Simulation summary

When Ba2MgIn6 [P-3m1] is calculated with r2SCAN meta-GGA, the barium 5d density of states at the Fermi energy per eV per barium atom is 0.51, the indium 5s density of states at the Fermi energy per eV per indium atom is 0.052 and the indium 5p density of states at the Fermi energy per eV per indium atom is 0.41. When FePd3Au2 [Cmmm] is calculated with r2SCAN meta-GGA, the iron 3d density of states at the Fermi energy per eV per iron atom is 0.70, the palladium 4d density of states at the Fermi energy per eV per palladium atom is 0.24 and the gold 5d density of states at the Fermi energy per eV per gold atom is 0.12. We ran r2SCAN meta-GGA on Ni3In4 [C2/m] and found that its nickel 3d density of states at the Fermi energy per eV per nickel atom is 0.54, its indium 5s density of states at the Fermi energy per eV per indium atom is 0.077 and its indium 5p density of states at the Fermi energy per eV per indium atom is 0.32. When Ag3NpS4 [P2/c] is calculated with r2SCAN meta-GGA, the silver 4d density of states at the Fermi energy per eV per silver atom is 0.26, the neptunium 6d density of states at the Fermi energy per eV per neptunium atom is 0.054, the neptunium 5f density of states at the Fermi energy per eV per neptunium atom is 0.50 and the sulfur 3p density of states at the Fermi energy per eV per sulfur atom is 0.50. We ran r2SCAN meta-GGA on EuAuIn4 [Cmcm] and found that its europium 5d density of states at the Fermi energy per eV per europium atom is 0.33, its europium 4f density of states at the Fermi energy per eV per europium atom is 0.29, its gold 5d density of states at the Fermi energy per eV per gold atom is 0.064, its indium 5s density of states at the Fermi energy per eV per indium atom is 0.083 and its indium 5p density of states at the Fermi energy per eV per indium atom is 0.21. When Sc2ZrRh3Ge3 [Amm2] is calculated with r2SCAN meta-GGA, the scandium 3d density of states at the Fermi energy per eV per scandium atom is 0.48, the zirconium 4d density of states at the Fermi energy per eV per zirconium atom is 0.76, the rhodium 4d density of states at the Fermi energy per eV per rhodium atom is 0.56, the germanium 4s density of states at the Fermi energy per eV per germanium atom is 0.029 and the germanium 4p density of states at the Fermi energy per eV per germanium atom is 0.23. We ran r2SCAN meta-GGA on Ba3Mg7Sn4 [C2/m] and found that its barium 5d density of states at the Fermi energy per eV per barium atom is 0.45, its tin 5s density of states at the Fermi energy per eV per tin atom is 0.024 and its tin 5p density of states at the Fermi energy per eV per tin atom is 0.40. We ran r2SCAN+rVV10 on InHfS2 [P3m1] and found that its indium 5s density of states at the Fermi energy per eV per indium atom is 0.11, its indium 5p density of states at the Fermi energy per eV per indium atom is 0.52, its hafnium 5d density of states at the Fermi energy per eV per hafnium atom is 0.73 and its sulfur 3p density of states at the Fermi energy per eV per sulfur atom is 0.098. When Ba3La3Cu6O14 [Fmm2] is calculated with r2SCAN meta-GGA, the barium 5d density of states at the Fermi energy per eV per barium atom is 0.008, the lanthanum 5d density of states at the Fermi energy per eV per lanthanum atom is 0.006, the lanthanum 4f density of states at the Fermi energy per eV per lanthanum atom is 0.003, the copper 3d density of states at the Fermi energy per eV per copper atom is 0.11 and the oxygen 2p density of states at the Fermi energy per eV per oxygen atom is 0.049. When Yb3Ni6Si2 [Im-3m] is calculated with r2SCAN meta-GGA, the ytterbium 5d density of states at the Fermi energy per eV per ytterbium atom is 0.30, the ytterbium 4f density of states at the Fermi energy per eV per ytterbium atom is 2.77, the nickel 3d density of states at the Fermi energy per eV per nickel atom is 0.33 and the silicon 3p density of states at the Fermi energy per eV per silicon atom is 0.33. When La2Ag4Zn5 [Fmmm] is calculated with r2SCAN meta-GGA, the lanthanum 5d density of states at the Fermi energy per eV per lanthanum atom is 1.09, the lanthanum 4f density of states at the Fermi energy per eV per lanthanum atom is 0.12, the silver 4d density of states at the Fermi energy per eV per silver atom is 0.041 and the zinc 3d density of states at the Fermi energy per eV per zinc atom is 0.007. We ran r2SCAN meta-GGA on Mg2Pd5Zn [Pbam] and found that its palladium 4d density of states at the Fermi energy per eV per palladium atom is 0.16 and its zinc 3d density of states at the Fermi energy per eV per zinc atom is 0.005. When V2Mn4Ga3C3 [C2/c] is calculated with r2SCAN meta-GGA, the vanadium 3d density of states at the Fermi energy per eV per vanadium atom is 0.78, the manganese 3d density of states at the Fermi energy per eV per manganese atom is 0.69, the gallium 4s density of states at the Fermi energy per eV per gallium atom is 0.022, the gallium 4p density of states at the Fermi energy per eV per gallium atom is 0.24 and the carbon 2p density of states at the Fermi energy per eV per carbon atom is 0.083. We ran r2SCAN meta-GGA on Sc10Ga3As3 [P-62m] and found that its scandium 3d density of states at the Fermi energy per eV per scandium atom is 0.61, its gallium 4s density of states at the Fermi energy per eV per gallium atom is 0.005, its gallium 4p density of states at the Fermi energy per eV per gallium atom is 0.14, its arsenic 4s density of states at the Fermi energy per eV per arsenic atom is 0.005 and its arsenic 4p density of states at the Fermi energy per eV per arsenic atom is 0.041. We ran r2SCAN meta-GGA on RhCu3 [C2/m] and found that its rhodium 4d density of states at the Fermi energy per eV per rhodium atom is 1.14 and its copper 3d density of states at the Fermi energy per eV per copper atom is 0.15. We ran r2SCAN meta-GGA on Mg3Co2Ga [Fd-3m] and found that its cobalt 3d density of states at the Fermi energy per eV per cobalt atom is 0.79, its gallium 4s density of states at the Fermi energy per eV per gallium atom is 0.045 and its gallium 4p density of states at the Fermi energy per eV per gallium atom is 0.24. When PdBe12 [I4/mmm] is calculated with r2SCAN meta-GGA, the palladium 4d density of states at the Fermi energy per eV per palladium atom is 0.16. When YAg2In [P6_3/mmc] is calculated with r2SCAN meta-GGA, the yttrium 4d density of states at the Fermi energy per eV per yttrium atom is 1.15, the silver 4d density of states at the Fermi energy per eV per silver atom is 0.070, the indium 5s density of states at the Fermi energy per eV per indium atom is 0.025 and the indium 5p density of states at the Fermi energy per eV per indium atom is 0.62. We ran r2SCAN meta-GGA on MgCuAu6 [P4/mmm] and found that its copper 3d density of states at the Fermi energy per eV per copper atom is 0.071 and its gold 5d density of states at the Fermi energy per eV per gold atom is 0.097. When Pt6Cu5Al [Cmmm] is calculated with r2SCAN meta-GGA, the platinum 5d density of states at the Fermi energy per eV per platinum atom is 0.40, the copper 3d density of states at the Fermi energy per eV per copper atom is 0.23 and the aluminum 3p density of states at the Fermi energy per eV per aluminum atom is 0.19. We ran r2SCAN meta-GGA on SrCu4SbP2 [P4/mmm] and found that its strontium 4d density of states at the Fermi energy per eV per strontium atom is 0.12, its copper 3d density of states at the Fermi energy per eV per copper atom is 0.15, its antimony 5s density of states at the Fermi energy per eV per antimony atom is 0.029, its antimony 5p density of states at the Fermi energy per eV per antimony atom is 0.60 and its phosphorus 3p density of states at the Fermi energy per eV per phosphorus atom is 0.42. We ran r2SCAN meta-GGA on Sc3NiAl2 [P4/mmm] and found that its scandium 3d density of states at the Fermi energy per eV per scandium atom is 0.46, its nickel 3d density of states at the Fermi energy per eV per nickel atom is 0.51 and its aluminum 3p density of states at the Fermi energy per eV per aluminum atom is 0.21. When La4CoNi2 [C2/m] is calculated with r2SCAN meta-GGA, the lanthanum 5d density of states at the Fermi energy per eV per lanthanum atom is 0.69, the lanthanum 4f density of states at the Fermi energy per eV per lanthanum atom is 0.071, the cobalt 3d density of states at the Fermi energy per eV per cobalt atom is 0.49 and the nickel 3d density of states at the Fermi energy per eV per nickel atom is 0.19. When NbW5 [Cmmm] is calculated with r2SCAN meta-GGA, the niobium 4d density of states at the Fermi energy per eV per niobium atom is 0.36 and the tungsten 5d density of states at the Fermi energy per eV per tungsten atom is 0.29.